DFT results

## RbK4AgO2Te in P4/mmm
DFT-PBEsol results
mean electronic relative permittivity: 3.466
long-wavelength refractive index (mean over directions): 1.862

## orthorhombic Rb$_2$PtO$_2$ in Immm, #71
EV93 results
mean electronic relative permittivity: 4.233
long-wavelength refractive index (mean over directions): 2.057

## half-Heusler TiIrAs
DFT-PBEsol results
remark: doubtful
mean electronic relative permittivity: 18.93
long-wavelength refractive index (mean over directions): 4.351

## monoclinic Ba$_2$Cu$_2$Cd$_2$S$_5$ in C2/m, #12
DFT-PBEsol results
remark: doubtful
mean electronic relative permittivity: 7.332
long-wavelength refractive index (mean over directions): 2.708

## tetragonal YBiO$_2$Se in I4mm, #107
DFT-r2SCAN results
mean electronic relative permittivity: 7.621
long-wavelength refractive index (mean over directions): 2.761
birefringence (extraordinary less ordinary index): -0.180

## LiIBr2 in R-3m, No. 166
DFT-PBEsol results
remark: doubtful
mean electronic relative permittivity: 5.132
long-wavelength refractive index (mean over directions): 2.265

## ZnGa2STe2Se in P1, +1.6% biaxial strain in the (100) plane
AK13 results
mean electronic relative permittivity: 6.548
long-wavelength refractive index (mean over directions): 2.559

## cubic silicon dioxide (SiO$_2$) in Ia$\bar{3}$d, #230, -0.75% equibiaxial strain in (111)
DFT-PBEsol results
mean electronic relative permittivity: 2.058
long-wavelength refractive index (mean over directions): 1.435
birefringence (extraordinary less ordinary index): 0.005
experimental value: unstrained SiO2 (amorphous): refractive index = 1.46 (infrared); unstrained SiO2 (phase not stated): electronic permittivity = 2.3 (square of refractive index), size of the birefringence = 0.009

## triclinic Mg$_2$Cd$_2$Se$_2$TeS in P1, #1
DFT-PBEsol results
mean electronic relative permittivity: 6.048
long-wavelength refractive index (mean over directions): 2.459

## monoclinic Y$_2$SeS$_2$ in C2/c, #15
DFT-PBEsol results
mean electronic relative permittivity: 6.823
long-wavelength refractive index (mean over directions): 2.612

## monoclinic Al$_5$N$_3$As$_2$ in C2, #5
DFT-PBEsol results
remark: doubtful
mean electronic relative permittivity: 8.375
long-wavelength refractive index (mean over directions): 2.894

## CdZn2Se3 in P3m1
DFT-PBEsol results
remark: doubtful
mean electronic relative permittivity: 8.051
long-wavelength refractive index (mean over directions): 2.837